Calculated properties

1. K₂SbO₂(PO₄) [Pnma, orthorhombic], 121Sb Mössbauer spectrum: r2SCAN meta-GGA antimony isomer shift referenced to InSb 7.87 mm/s, Sb quadrupole coupling constant 5.51 mm/s, principal EFG component Vzz at the Sb site -12.6 ×10²¹ V/m², asymmetry parameter of the electric field gradient at Sb 0.83
2. LaSbTe [P4/nmm, tetragonal]: PBEsol with spin–orbit coupling electron-phonon interaction constant λel-ph 0.38, share of the total EPC constant due to the three lowest-frequency phonon branches 16 %, critical temperature for superconductivity 0.13 K, superconducting critical temperature Tc (anisotropic calculation) 0.79 K, McMillan superconducting critical temperature 0.15 K, critical temperature Tc estimated with the Allen–Dynes equation 0.16 K
3. Ca₂PbSnTe₄ [R3̄m, rhombohedral], temperature: 300: Boltzmann equation in r2SCAN+rVV10 orientation-averaged phonon thermal conductivity at 300 K from r²SCAN Boltzmann transport calculations 1.60 W/m·K, lattice thermal conductivity along the least conductive direction at 300 K (BTE, r2SCAN) 1.52 W/m·K, lattice thermal conductivity anisotropy ratio κ_max/κ_min at 300 K (BTE, r2SCAN) 1.08, average phonon broadening relative to mode frequency at 300 K from the BTE with the r2SCAN functional 2.56 %, fraction of the phonon thermal conductivity carried by interband tunneling at 300 K (r2SCAN BTE) 10.40 %
4. Ba4Ga(CN2)N3 [P21/c]: r2SCAN meta-GGA electron DOS effective mass 2.0 m0, 300 K effective density of conduction-band states NC 7.4e+19 per cm³, energy separation to the next conduction band 0.03 eV, hole effective mass mh* 1.8 m0, valence-band density-of-states effective mass 2.3 m0, hole effective density of states (Nv) at 300 K 8.9e+19 per cm³
5. KO [P6₃/mmc, hexagonal]: GGA-PBEsol lowest zone-center optical phonon frequency (negative if imaginary) 78.92 cm^-1, average high-frequency dielectric constant 2.665, mean long-wavelength refractive index 1.633, ne − no 0.053
6. ordered Hg₀.₂₅Cd₀.₇₅Sb₀.₇₅As₀.₅P₀.₇₅ [P2₁, monoclinic]: HSE06 hybrid DFT theoretical Eg 1.35 eV
7. tin (100) grown on titanium aluminide (101), coincidence cell 2: r2SCAN+rVV10 work of separation 2.22 J m-2, minimum interfacial distance 2.76 Å, work function difference (Sn minus TiAl) -0.164 eV
8. La₄Co₃Ge₈ [Pmm2, orthorhombic]: r2SCAN meta-GGA ΔEf -0.66 eV per atom
9. Ti₂W₂AlC₃ [P6₃/mmc, hexagonal]: GGA-PBEsol cell volume per atom 11.4 Å3/atom
10. La₄IrCu [P2₁/m, monoclinic]: r2SCAN meta-GGA imaginary dielectric function ε2 (interband only) at 0.5 eV 89, imaginary dielectric function ε2 (interband only) at 0.75 eV 56, imaginary dielectric function ε2 (interband only) at 1 eV 43, imaginary dielectric function ε2 (interband only) at 1.25 eV 36, imaginary dielectric function ε2 (interband only) at 1.5 eV 27, imaginary dielectric function ε2 (interband only) at 2 eV 15
11. FeO [C2/c, monoclinic], at a temperature of 300 K: r2SCAN+U frequency ω at which the normalized cumulative κL of 100 nm grains reaches 50% 127 cm^-1, frequency ω at which the normalized cumulative κL of 100 nm grains reaches 90% 254 cm^-1
12. SrNb₈O₁₄ [Pbam, orthorhombic], conduction-band electrons: r2SCAN with spin–orbit coupling (remark: The undoped crystal's own electrons and holes change the coefficient by 10 μV/K or more up to 10¹⁹ per cm³ at 600 K and up to 10²⁰ at 900 K, and the second set's often at heavier doping and lower temperature too. Those values hang on the gap, and on giving electrons and holes the same relaxation time. r2SCAN usually makes a gap too narrow. HSE06 gives these bands a gap of 0.92 eV) max. power factor/τ (T = 300 K) 8.6 ×10¹⁰ W/(m K² s), max. power factor/τ (T = 600 K) 18 ×10¹⁰ W/(m K² s), max. power factor/τ (T = 900 K) 24 ×10¹⁰ W/(m K² s)
13. Hf₃Pd₂ZnAl₃ [P6̄2m, hexagonal]: r2SCAN meta-GGA ΔEf -0.57 eV per atom
14. VCr₇ [I4/mmm, tetragonal]: PBEsol+SOC theoretical Eg 0.00 eV
15. Sc₇Rh₂Te₂ [Imm2, orthorhombic]: r2SCAN meta-GGA absorption cross section per unit volume of a small sphere in water from 400 to 700 nm 16 μm²/μm³, absorption cross section per unit volume of a small sphere in water from 700 to 1350 nm 6.7 μm²/μm³
16. K₃BeCl₅ [I4/mcm, tetragonal]: r2SCAN+rVV10 shifted to the HSE06 gap photon energy at which the direct absorption coefficient reaches 1 μm⁻¹ 6.92 eV, theoretical optical absorption onset relative to Eg 0.24 eV, photon energy at which the direct absorption coefficient reaches 10 μm⁻¹ 7.94 eV, α_direct at λ = 589 nm 0.00 per μm, photovoltaic efficiency limit of a 0.5 μm film from direct optical transitions 0.0 %
17. Y3IrAg [Fmmm]: r2SCAN meta-GGA bandwidth of hyperbolic dispersion 0.00 eV, average interband dielectric loss factor ε″ over the 800–2500 nm band 37
18. Co₅Pt [Cmmm, orthorhombic]: r2SCAN meta-GGA lowest zone-center optical phonon frequency (negative if imaginary) 132.2 cm^-1
19. fergusonite LuNbO4 [C2/c], O vacancy, site 8f at 0.25 0.03 0.79: r2SCAN with HSE06 band edges free-to-bound emission linewidth at 300 K (hole capture in charge state +1) 0.65 eV
20. TlAg₃MnSe₄ [P4̄3m, cubic]: r2SCAN+rVV10 unsigned on-site spin magnetic moment (Mn, w/ SOC) 3.64 Bohr magnetons, total spin moment M_spin with spin–orbit coupling (SOC) 3.01 μB per formula unit
21. NiTa₃S₆ [P6₃22, hexagonal]: r2SCAN meta-GGA unsigned on-site spin magnetic moment (Ni, w/ SOC) 1.18 Bohr magnetons
22. Ca₂AlMoO₆ [P2₁/c, monoclinic]: r2SCAN+U and HSE06 optical permittivity ε_opt 4.54, ionic permittivity 18.4, refractive index (RI) 2.13, refractive index anisotropy (Δn) 0.030, normal-incidence reflectance below the band gap 0.131, αel 14.1 Å³ per formula unit
23. GaRhO₃ [Cmc2₁, orthorhombic]: r2SCAN+rVV10 shifted to the HSE06 gap photon energy at which the direct absorption coefficient reaches 1 μm⁻¹ 3.38 eV, theoretical optical absorption onset relative to Eg 0.10 eV, photon energy at which the direct absorption coefficient reaches 10 μm⁻¹ 3.87 eV, α_direct at λ = 589 nm 0.00 per μm, photovoltaic efficiency limit of a 0.5 μm film from direct optical transitions 1.8 %
24. Fe5Cr(PO4)6 [R3]: HSE06 hybrid DFT theoretical Eg 2.51 eV
25. LaPt₂Al₂ [I4/mmm, tetragonal]: GGA-PBEsol (remark: without LO-TO splitting) top zone-centre optical mode 317 cm^-1
26. Ba₂Rh₂In [C2/c, monoclinic]: r2SCAN meta-GGA ωp 2.61 eV, root-mean-square Fermi velocity 3.84 ×10⁵ m/s, ρ0λ product 29.4 ×10⁻¹⁶ Ω m², ωp,min 2.05 eV, maximum Drude plasma frequency 3.18 eV, best-axis ρλ 21.4 ×10⁻¹⁶ Ω m²
27. MnAsS₄ [C2/m, monoclinic], at a temperature of 600 K: r2SCAN+rVV10 median mean free path of heat-carrying phonons 26 nm, κ-weighted median phonon speed 3.6 km s⁻¹, median lifetime of heat-carrying phonons 6.0 ps
28. LaInPO [R3̄m, rhombohedral], (011̄2) facet, In-terminated, with P beneath, from the bulk band edges: r2SCAN meta-GGA surface ionization potential 4.23 eV
29. HfTi2Ni2 [P4/mbm]: r2SCAN meta-GGA imaginary dielectric function ε2 (interband only) at 0.5 eV 83, imaginary dielectric function ε2 (interband only) at 0.75 eV 72, imaginary dielectric function ε2 (interband only) at 1 eV 58, imaginary dielectric function ε2 (interband only) at 1.25 eV 45, imaginary dielectric function ε2 (interband only) at 1.5 eV 31, imaginary dielectric function ε2 (interband only) at 2 eV 20
30. LiCl [P63mc]: r2SCAN meta-GGA n (E ⊥ c) 1.544, index of refraction for c-polarized light 1.552 [lab value: LiCl (Fm-3m): refractive index 1.662 (at 589 nm, 298 K); LiCl (NaCl type, Fm-3m): refractive index 1.662 (at 589 nm, 291 K)]
31. Ca₂LaInSe₄ [P2/m, monoclinic]: r2SCAN+rVV10 (remark: without LO-TO splitting) top zone-centre optical mode 221 cm^-1
32. Al0.3125Ga0.6875As/Al0.125Ga0.875As0.8125P0.1875 on GaAs(001): HSE06 with spin–orbit coupling CBO (Al₀.₁₂₅Ga₀.₈₇₅As₀.₈₁₂₅P₀.₁₈₇₅ − Al₀.₃₁₂₅Ga₀.₆₈₇₅As) -0.0781 eV, VBO (Al₀.₃₁₂₅Ga₀.₆₈₇₅As − Al₀.₁₂₅Ga₀.₈₇₅As₀.₈₁₂₅P₀.₁₈₇₅) -0.0438 eV, theoretical energy gap of Al₀.₃₁₂₅Ga₀.₆₈₇₅As 1.72 eV, theoretical energy gap of Al₀.₁₂₅Ga₀.₈₇₅As₀.₈₁₂₅P₀.₁₈₇₅ 1.60 eV